First-principles data

Q: What does WC give for the Cr-Ru-Fe-Al compound CrRuFeAl (F-43m)?
A: The cell volume V is 192.6 Å³ and the number of atoms in the cell is 16.

Q: What does r²SCAN+rVV10 give for Cs<sub>3</sub>F<sub>6</sub>OP (P4/mbm)?
A: The cell volume (Z = 2) is 421.7 Å³.

Q: What does SevenNet-l3i5 (machine-learned potential) give for barium cadmium sulfide (BaCd<sub>2</sub>S<sub>3</sub>) (Cmmm)?
A: The unit cell volume (12 atoms) is 346.4 Å³.

Task: estimate the rVV10 result for CdCl2-type cobalt chloride.
Answer: unit cell volume (hexagonal axes, 9 atoms) 187.3 Å³

Task: estimate the r2SCAN meta-GGA result for 2H delafossite copper indium oxide.
Answer: volume of the conventional unit cell (8 atoms) 109.4 Å³

Q: What does GGA-PBE give for hexagonal YPdAl (P-62m)?
A: The unit-cell volume is 181.2 Å³ and the number of atoms in the cell is 9.

Task: estimate the HSE06 hybrid DFT result for Ge<sub>7</sub>S<sub>5</sub>SeTe (R3m).
Answer: unit-cell volume (hexagonal axes, Z = 3) 932.4 Å³ and volume per atom 22.20 Å³

Q: What does GGA-PBEsol give for Ta2VC3 (P-6)?
A: The unit-cell volume (Z = 1) is 65.78 Å³.

Q: What does GGA-PBEsol give for Zr4PdAg (P4/mmm)?
A: The unit cell volume (6 atoms) is 120.1 Å³.

Q: What does MACE-MPA-0 (machine-learned potential) give for hafnium zirconium oxide (Hf<sub>2</sub>ZrO) (C2)?
A: The conventional cell volume is 280.3 Å³ and the number of atoms in the cell is 16.

Task: estimate the GGA-PBEsol result for BaClKSe (P4/mmm).
Answer: conventional cell volume 133.0 Å³, number of formula units Z 1 and volume per atom 33.24 Å³

Q: What does GGA-PBEsol give for Al<sub>2</sub>AsP (R3m)?
A: The conventional cell volume (hexagonal axes) is 260.5 Å³, the number of formula units Z is 3 and the volume per atom is 21.71 Å³.

Task: estimate the r2SCAN meta-GGA result for Ti5Si (R32).
Answer: unit cell volume (hexagonal axes, Z = 3) 291.4 Å³

Task: estimate the r2SCAN meta-GGA result for the Mg-Ga-Al compound Mg<sub>2</sub>GaAl<sub>2</sub> (Cmmm).
Answer: conventional cell volume (Z = 2) 184.5 Å³ and volume per atom 18.45 Å³

Q: What does r2SCAN meta-GGA give for the Sc-Al compound Sc<sub>3</sub>Al<sub>5</sub> (Pnma)?
A: The unit cell volume is 597.8 Å³ and the number of atoms in the cell is 32.

Q: What does PET-OMat-S+D3(BJ) (machine-learned potential) give for arsenic triselenide (Pnma)?
A: The unit-cell volume is 473.2 Å³ and the number of atoms in the cell is 20.

Task: estimate the r²SCAN+D4 result for Li2SiO3 (Cmc21).
Answer: volume of the conventional unit cell 231.6 Å³, number of atoms in the cell 24 and volume per atom 9.650 Å³

Q: What does GGA-PBE give for Zr3VSb5 (P63/mcm)?
A: The unit cell volume (18 atoms) is 405.5 Å³.

Task: estimate the DFT-LDA result for hexagonal close-packed potassium.
Answer: unit-cell volume (2 atoms) 127.9 Å³

Q: What does HSE06+D3 give for Ag<sub>2</sub>CdSiTe<sub>4</sub> (I-4)?
A: The volume of the conventional unit cell (Z = 2) is 479.8 Å³ and the volume per atom is 29.99 Å³.

Q: What does PET-OMat-S (machine-learned potential) give for Co3Cu3Sn2 (R3m)?
A: The volume of the unit cell (hexagonal axes) is 328.2 Å³ and the number of atoms in the cell is 24.

Q: What does MACE-MPA-0 (machine-learned potential) give for CN<sub>4</sub>Nb<sub>5</sub> (R-3m)?
A: The conventional cell volume (hexagonal axes) is 334.1 Å³, the number of atoms in the cell is 30 and the volume per atom is 11.14 Å³.

Task: estimate the r2SCAN meta-GGA result for the Ba-In compound Ba<sub>9</sub>In<sub>4</sub> (I4/m).
Answer: unit-cell volume (26 atoms) 1195 Å³

Task: estimate the PET-OMat-S (machine-learned potential) result for Hg<sub>2</sub>SSe (I-42d).
Answer: unit cell volume 461.5 Å³, number of formula units Z 4 and volume per atom 28.85 Å³

Q: What does MACE-MPA-0 (machine-learned potential) give for MgNiPCl (I-4m2)?
A: The conventional cell volume is 293.3 Å³ and the number of atoms in the cell is 16.

Q: What does GGA-PBEsol give for Cl<sub>3</sub>Cs<sub>4</sub>F (Pm-3m)?
A: The volume of the conventional unit cell (8 atoms) is 307.1 Å³.

Task: estimate the MACE-MPA-0 (machine-learned potential) result for the Mn-Pt-Rh-Pd compound MnPtRhPd<sub>6</sub> (Cm) (remark: not the ground state).
Answer: volume of the conventional unit cell (Z = 2) 273.2 Å³

Task: estimate the HSE06 hybrid DFT result for Nb2Mn (I4/mmm).
Answer: volume of the conventional unit cell (Z = 2) 93.05 Å³

Task: estimate the r2SCAN meta-GGA result for magnesium nickel indium nitride (MgNi<sub>21</sub>In<sub>6</sub>N<sub>7</sub>) (R-3).
Answer: conventional cell volume (hexagonal axes) 1179 Å³, number of atoms in the cell 105 and volume per atom 11.23 Å³

Q: What does HSE06 hybrid DFT give for the Ta-Sn compound Ta<sub>3</sub>Sn (P4/mmm)?
A: The cell volume V (4 atoms) is 74.03 Å³ and the volume per atom is 18.51 Å³.

Q: What does DFT-LDA give for Ti3AlN (Cmcm)?
A: The unit cell volume is 263.5 Å³ and the number of formula units Z is 4.

Q: What does r2SCAN meta-GGA give for ZrPd2Si2 (Cmc21)?
A: The unit cell volume (20 atoms) is 316.6 Å³.